crystal	symmetry	functional	remark	magnetic moment [μB per formula unit]
Ta₂RhIrSn₂	I4̄2d, #122	DFT-r2SCAN	-	0.00
Ir₂Pt₃Al₂P	P4̄2m, #111	DFT-PBE	-	0.00
Ti₃GaC₂ MAX phase	-	DFT-r2SCAN	-	0.00
Ba2SrMnO6	Fm-3m	DFT-HSE06	another spin order may be lower	1.0
NaHfSe₂	R3̄m, #166	DFT-r2SCAN	-	0.00
CoPdAgIn	Pmmm, #47	DFT-PBEsol	doubtful: it relaxed to a cell whose proportions differ from the given one's by over 8%; another spin order may be lower	1.04
Zr₂TiO₆	P3̄1m, #162	DFT-r2SCAN	-	0.00
purple plague (AuAl₂)	-	DFT (LDA)	-	0.00
EuAgIn	Imm2, #44	DFT-r2SCAN	-	0.00
Li₂CoNiO₄	Imma, #74	DFT-r2SCAN	-	1.00
thorium tellurite	P2₁/c, #14	DFT-r2SCAN	-	0.00
Fe₆ZnSn	P2/m, #10	WC	another spin order may be lower	14.63
V2S3Te	P3m1	optB88-vdW	another spin order may be lower	1.25
Nb₂O₃Br₄	C2, #5	r²SCAN+rVV10	-	0.00
Fe₂NiPt	P4/mmm, #123	SCAN+rVV10	-	7.02
WCo₇	Fm3̄m, #225	optB88-vdW	-	7.54